Simulation summary

Task: estimate the DFT (r2SCAN) result for the 193Ir Mössbauer spectrum of orthorhombic TmIrGe (Pnma).
Answer: Ir isomer shift δ (vs. Ir metal) 0.01 mm/s

Q: What does DFT (r2SCAN) give for the 193Ir Mössbauer spectrum of TaFeIr2 (P4/mmm)?
A: The Ir isomer shift δ (vs. Ir metal) is 0.84 mm/s.

Q: What does DFT (r2SCAN) give for the 193Ir Mössbauer spectrum of tetragonal Zr5Co2Ir (I4/mcm)?
A: The Ir isomer shift δ (vs. Ir metal) is 2.47 mm/s.

Q: What does DFT (r2SCAN) give for the 193Ir Mössbauer spectrum of tetragonal IrPt3 (P4/nmm)?
A: The Ir isomer shift δ (vs. Ir metal) is -0.12 mm/s.

Q: What does DFT (r2SCAN) give for the 193Ir Mössbauer spectrum of monoclinic Sc2IrSi3 (Cm)?
A: The Ir isomer shift δ (vs. Ir metal) is 0.92 mm/s.

Q: What does DFT (r2SCAN) give for the 193Ir Mössbauer spectrum of Zr2IrPd (P21/m)?
A: The Ir isomer shift δ (vs. Ir metal) is 2.31 mm/s.

Q: What does DFT (r2SCAN) give for the 193Ir Mössbauer spectrum of tetragonal MgIr2Ga (P4/mmm)?
A: The Ir isomer shift δ (vs. Ir metal) is -0.78 mm/s.

Task: estimate the DFT (r2SCAN) result for the 193Ir Mössbauer spectrum of tetragonal WNi2Ir (I-4m2).
Answer: Ir isomer shift δ (vs. Ir metal) 1.17 mm/s